First-principles data

When amorphous Al80Sc12La8 oxide is calculated with r2SCAN+rVV10 (remark: a learned potential made the glass; this method failed its lab check; its conductivities tend to be low), the Allen-Feldman thermal conductivity at 300 K is 1.21 W/(m K) and the thermal diffusivity at 300 K is 0.516 mm²/s.

We ran DFT (PBEsol) on monoclinic WMo₃O₁₂ (#8) ((001) biaxial strain, ε = +2.4%) and found that its static dielectric constant is 21.7.

When rock-salt zirconium monoarsenide is calculated with DFT (r2SCAN), the shear modulus is 67.8 GPa, the Young's modulus is 172 GPa, the Poisson ratio is 0.27, the density is 6.78 g/cm³, the hydrostatic bulk modulus is 126 GPa and the universal anisotropy index is 1.9.

When triclinic copper niobate (#2) is calculated with MACE-MPA-0 (machine-learned potential) (remark: not the ground state), the formation energy is -2.23 eV per atom.

We ran r2SCAN+rVV10 on the orthorhombic Mg₂AlO₅B(001) surface (#55) and found that its surface energy is 1.59 J/m².

When Ge_P in hexagonal lithium phosphide (#194) is calculated with hybrid DFT (HSE06), the transition level above valence band (+1/0) is 0.18 eV, the transition level below conduction band (+1/0) is 1.12 eV, the transition level above valence band (0/-1) is 0.74 eV and the transition level below conduction band (0/-1) is 0.57 eV.

We ran hybrid DFT (HSE06) on monoclinic Nb₃LaO₉ (#12) and found that its calculated band gap is 3.33 eV. Experimentally, Nb3LaO9 (perovskite) has a band gap of 3.22 eV.

We ran DFT (r2SCAN) on the trigonal AlFe₂Tb(101̄0) surface (#164) and found that its surface energy is 1.42 J/m².

When tetragonal Pt₃LaSb (#107) is calculated with DFT (r2SCAN), the density of states within about 0.2 eV of the Fermi level is 0.502 states/eV per atom.

We ran r2SCAN+U on monoclinic MoZrCa₂O₆ (#14) and found that its mean Bader basin volume (Ca) is 11.7 Å³, its mean Bader basin volume (Zr) is 9.9 Å³, its mean Bader basin volume (Mo) is 10.5 Å³ and its mean Bader basin volume (O) is 13.5 Å³.

When monoclinic InLaNa₂Se₄ (#10) is calculated with DFT (PBEsol), the mean electron effective mass is 0.12 electron masses.

When monoclinic Sn₂Ni₂V (#14) (j: 0.32, double counting: fixed, bands: pbesol, kelvin: 600) is calculated with PBEsol+DMFT at 600 K with J = 0.32 eV and a fixed double counting, paramagnetic, the paramagnet's gap by DMFT is 0.0 eV, the mass enhancement by DMFT is 1.50, the electronic heat capacity coefficient γ by DMFT, per formula unit is 21.4 mJ/(mol K²), the paramagnet's largest lasting local moment along one axis by DMFT is 0.66 μB and the largest instantaneous local moment along one axis by DMFT is 1.87 μB.

When orthorhombic GaZnON (#29) is calculated with DFT (r2SCAN), the calculated non-polar reference's band gap is 1.40 eV.

We ran r2SCAN+rVV10 with HSE06 band edges on a SrHg (110) [Pm3̄m]/BN (0001) [P6₃/mmc] Schottky contact (remark: this method failed a lab check: a barrier's change between two metals on one substrate) and found that its electron barrier is 0.853 eV and its hole barrier is 4.66 eV.

When B19 IrMo (#51) is calculated with DFT (r2SCAN), the interband ε2 (0.5 eV) is 32, the interband ε2 (0.75 eV) is 23, the interband ε2 (1 eV) is 24, the interband ε2 (1.25 eV) is 23, the interband ε2 (1.5 eV) is 26 and the interband ε2 (2 eV) is 27.

We ran r2SCAN+rVV10 shifted to the HSE06 gap on Rb2CuMnS4 (Fddd) and found that its calculated onset above band gap is 0.21 eV, its direct absorption at 589 nm is 18 per μm and its efficiency of an ideal solar cell 0.5 μm thick by direct absorption is 16.6 %.

When orthorhombic CuErBaS₃ (#63) is calculated with DFT (r2SCAN), the electron density of states mass is 0.64 m_e, the effective density of conduction states at 300 K is 1.3e+19 per cm³, the distance to the next conduction band is 0.54 eV, the hole mass is 0.98 m_e, the hole density of states mass is 1.1 m_e and the effective density of valence states at 300 K is 2.8e+19 per cm³.

When B19 TiAu (Pmma) is calculated with DFT (r2SCAN), the sizes of spin moments (with spin-orbit coupling, Ti) is 0.95 μB.

When Si₃N₄ (101̄0) [P31c] grown on RbLaO₂ (101̄4) [R3̄m] is calculated with r2SCAN+rVV10 with HSE06 band edges, the valence offset (film less substrate) is 0.578 eV and the conduction offset (film less substrate) is 1.98 eV.

When BiSb3Se6 (P21/m) is calculated with r2SCAN+rVV10, the distance to the next valence band is 0.20 eV.

We ran DFT (r2SCAN) on monoclinic Ir₅Co₃ (#15) and found that its elastic constant (C46) is 11.6 GPa.

We ran DFT (r2SCAN) on trigonal Sn₂PtPd₃La₂ (#156) and found that its states at Fermi level with spin-orbit coupling is 0.60 per eV per atom.

We ran DFT (r2SCAN) on H_O (next to 1 Mo) in copper molybdate-III (#2) (1-in-16 replacement) (remark: not the ground state) and found that its lattice constant a is 4.713 Å, its lattice constant b is 4.825 Å, its lattice constant c is 5.905 Å, its mean distance from the doped site to its nearest neighbour is 1.807 Å and its change in volume per atom is -0.360 %.

When UPu6O12 (R-3) is calculated with DFT (r2SCAN), the nearest neighbours (U–O) is 2.17 Å and the nearest neighbours (Pu–O) is 2.28 Å.